formula & space group & system & method & formation enthalpy [eV] \\
\hline
Tl3InS2 & C2/m & neutral S vacancy, S-rich & r2SCAN+rVV10 & 1.99 \\